Computed values

At the HSE06 level, CaV<sub>2</sub>O<sub>2</sub>F<sub>8</sub> [C2/m, #12] shows a calculated monolayer energy gap of 5.48 eV.

At the r²SCAN level, Cs2SrCu2H6 [R-3m] shows an energy offset between the first and second valence bands of 0.00 eV.

At the r²SCAN level, Rh<sub>2</sub>GeP [Pmc2<sub>1</sub>, #26] shows a bulk resistivity times mean free path along the axis where the product is largest of 45.3 ×10⁻¹⁶ Ω m².

According to r²SCAN, Sr<sub>2</sub>CaNi<sub>9</sub> [R-3m, #166] has a K<sub>0</sub> of 102 GPa.

At the r²SCAN level, Cu2PtGa [Pmmn] shows an EFG tensor eigenvalue V<sub>zz</sub> for Cu of -1.42 ×10²¹ V/m², a Cu-site field-gradient asymmetry parameter of 0.75, a magnitude of C<sub>Q</sub>(Cu) of 7.54 MHz, a highest NQR transition frequency for Cu of 4.11 MHz, an EFG tensor eigenvalue V<sub>zz</sub> for Ga of 3.02 ×10²¹ V/m² and a Ga-site field-gradient asymmetry parameter of 0.14.

According to r2SCAN+U, Mn<sub>2</sub>SiO<sub>5</sub> [Pnnm, #58] has a m*<sub>h</sub>,∥c of 2.1 m0, a hole eff. mass (b direction) of 2.5 m0 and a hole eff. mass (a direction) of 3.7 m0.

According to HSE06, Pb2CaSbBr2Cl [P4/mmm] has a heat of formation of -1.05 eV/atom.

At the r2SCAN+U level, Co<sub>3</sub>AuO<sub>6</sub> [C2/m, #12] shows a heat of formation of -0.93 eV/atom.

According to HSE06 + SOC, the ZnCdSe (56.25% Zn)/Zn<sub>0.4375</sub>Cd<sub>0.5</sub>Mg<sub>0.0625</sub>Se heterojunction on a (001) Zn<sub>0.625</sub>Cd<sub>0.375</sub>Se substrate has a conduction band offset (second layer relative to the first layer) of -0.0300 eV, a valence band offset (first layer relative to the second layer) of 0.0329 eV, a calculated band gap E<sub>g</sub> of the first layer of 1.80 eV and a calculated band gap E<sub>g</sub> of the second layer of 1.80 eV.

At the r2SCAN+rVV10 level, CsGdCdTe<sub>3</sub> [Cmcm, #63] shows a vibrational Helmholtz energy A<sub>vib</sub> at 50 K of 14 meV/atom, a vibrational Helmholtz energy A<sub>vib</sub> at 100 K of 5 meV/atom, a vibrational Helmholtz energy A<sub>vib</sub> at 200 K of -29 meV/atom, a vibrational Helmholtz energy A<sub>vib</sub> at 298 K of -74 meV/atom, a vibrational Helmholtz energy A<sub>vib</sub> at 600 K of -259 meV/atom and a vibrational Helmholtz energy A<sub>vib</sub> at 1000 K of -564 meV/atom.

According to r²SCAN, the (10-11) surface of YGa2 [P6/mmm] (ending in Ga over Y) has a mean in-plane tensile surface stress of 1.0 N/m.

According to r2SCAN+D3(BJ), PN2F5 [P1] (remark: doubtful) has a lowest zone-center optical phonon frequency (negative if imaginary) of 34.72 cm-1, an average high-frequency dielectric constant of 1.677 and a n<sub>∞</sub> (orientational average) of 1.295.

At the r²SCAN level, W<sub>15</sub>MoB<sub>16</sub>(010) [C2, #5] shows a γ<sub>surf</sub> of 2.63 J/m².

According to r²SCAN, Sr<sub>2</sub>Pt<sub>3</sub>AgAs<sub>4</sub> [P-4m2, #115] has an ε<sub>2</sub>^inter(0.5 eV) of 40, an ε<sub>2</sub>^inter(0.75 eV) of 29, an ε<sub>2</sub>^inter(1 eV) of 31, an ε<sub>2</sub>^inter(1.25 eV) of 34, an ε<sub>2</sub>^inter(1.5 eV) of 22 and an ε<sub>2</sub>^inter(2 eV) of 8.2.

According to r²SCAN, Mn<sub>2</sub>Li<sub>3</sub>Au<sub>3</sub> [Pmmm, #47] (remark: not the ground state) has a V/N of 15.9 Å^3/atom.

According to r²SCAN, LuNbO<sub>4</sub> [P2<sub>1</sub>/c, #14] (remark: without LO-TO splitting) has a highest phonon wavenumber at q = 0 (without LO–TO splitting) of 820 cm-1.